Calculated properties

r2SCAN run on cubic double perovskite Ba2CaReO6 finished: density of states at the Fermi level = 0.35 per eV per atom
r2SCAN with HSE06 band edges run on CaY2S4 (Pnma), Ca-on-Y antisite (Ca(Y)), 4c site (0.39, 0.25, 0.92) (remark: further charges may be stable) finished: zero-phonon line for electron capture in charge state 0 = 2.16 eV, relaxation energy for electron capture in charge state 0 = 0.68 eV, average vibrational quantum for electron capture by a centre of charge 0 = 31 meV, Huang–Rhys factor (lower bound) for electron capture in the 0 charge state = 21.8, classical CC-diagram barrier to nonradiative electron trapping by a defect of charge 0 = 0.80 eV, emission peak energy for radiative electron capture in charge state 0 = 1.48 eV
r2SCAN run on Pd5AlSn (P4/mmm) finished: 400–700 nm absorption cross section per volume of a sphere in water in the small-particle limit = 17 μm²/μm³, 700–1350 nm absorption cross section per volume of a sphere in water in the small-particle limit = 3.9 μm²/μm³
r2SCAN run on V3Mn3Si2 (R32) finished: ε2^inter(3 eV) = 22, ε2^inter(5 eV) = 9.9
r2SCAN run on Rb2PdF6 (P6_3mc) finished: constant-volume specific heat capacity at 298 K = 0.491 J/(g K)
r2SCAN run on ScHf2Zn3 (P4/mmm) finished: 400–700 nm absorption cross section per volume of a sphere in water in the small-particle limit = 14 μm²/μm³, 700–1350 nm absorption cross section per volume of a sphere in water in the small-particle limit = 4.0 μm²/μm³
r2SCAN run on TbZrVO6 (P4/nmm) finished: E_f = -3.21 eV/atom
r2SCAN run on Mg2Ge2P3Bi (C2) (remark: doubtful) finished: average high-frequency dielectric constant = 10.77, long-wavelength refractive index n∞ averaged over polarisation directions = 3.281
AMSET (on r2SCAN's bands) run on YScGaSbO7 (Ima2), wavelength: 248, thickness: 2000, diameter: 50, bias: 3, gap: HSE06, bands: semilocal finished: μe in the photodiode = 49.0 cm²/(V s), photodiode hole mobility μh = 10.7 cm²/(V s)
rev-vdW-DF2 run on NaYS4 (P4/nbm) finished: volume per atom = 20.4 Å3/atom
optB86b-vdW run on Ca4Se3 (R-3m) finished: E_f = -1.77 eV/atom
r2SCAN + spin-orbit coupling run on LiBaSb (P63/mmc), electrons (remark: The undoped crystal's own electrons and holes change the coefficient by 10 μV/K or more up to 10¹⁸ per cm³ at 900 K, and the second set's often at heavier doping and lower temperature too. Those values hang on the gap, and on giving electrons and holes the same relaxation time. r2SCAN usually makes a gap too narrow. HSE06 gives these bands a gap of 1.04 eV) finished: thermoelectric power at 300 K and a carrier density of 1e+18 cm⁻³ = -508 μV/K, thermoelectric power at 300 K and a carrier density of 1e+19 cm⁻³ = -312 μV/K, thermoelectric power at 300 K and a carrier density of 1e+20 cm⁻³ = -136 μV/K, thermoelectric power at 300 K and a carrier density of 1e+21 cm⁻³ = -44 μV/K
r2SCAN run on ScCu4Zn8 (I4/mmm) finished: average QTAIM atomic volume of Sc = 12.0 Å3, average QTAIM atomic volume of Cu = 13.3 Å3, average QTAIM atomic volume of Zn = 14.3 Å3
r2SCAN run on Zr4AlGe7 (I-4m2) finished: minimum over directions of the phonon-limited resistivity ρ at 300 K (r2SCAN, with SOC correction if any) = 22.38 μΩ cm
r2SCAN run on wurtzite GaSb (P63mc) finished: volumetric mass density = 5.515 g/cm³, mean nearest-neighbour distance = 2.652 Å, lattice parameter a = 4.321 Å, c lattice constant = 7.130 Å, mean separation ⟨d⟩ between antimony and its 4 closest neighbors = 2.656 Å; vs measured: GaSb (zincblende, F-43m): density = 5.614 g/cm³
HISS run on As2S2Se (P2_1/c), nanosheet, 2-layer finished: valence band maximum below the vacuum level = 6.52 eV
r2SCAN+U shifted to the HSE06 gap run on MgNi(TeO3)2 (C2/c) finished: refractive index nb at 589 nm = 2.17, refractive index at 589 nm at 18° to the c axis = 2.20, refractive index at 589 nm in a direction 14° from the a axis = 2.31
r2SCAN run on Cu4Mg2V6O21 (P1) finished: energy above the hull (EAH) = 6 meV atom⁻¹, atomization energy per atom = 5.41 eV/atom, volumetric mass density = 3.57 g/cm³
MACE-MPA-0 (machine-learned potential) run on Ta3Ni (Pm-3n) finished: lowest zone-centre optic mode frequency (negative when imaginary) = 74.51 cm-1
r2SCAN run on LaPd4Zn (Cmmm), (100)-plane biaxial strain: -4.5% finished: lowest zone-centre optic mode frequency (negative when imaginary) = 54.55 cm-1
r2SCAN run on MgCd2Sn (P4/mmm) finished: lowest zone-centre optic mode frequency (negative when imaginary) = 59.76 cm-1
HSE06 run on InGa2BPN3 (Cm) finished: effective mass of electrons = 0.21 m₀
HSE06 run on K2MnCl6 (Fm-3m) finished: computed band gap = 2.00 eV
HSE06 run on Hf2NbSe6 (C2/m) finished: largest absolute integrated magnetization in any Nb atomic sphere = 0.41 μ_B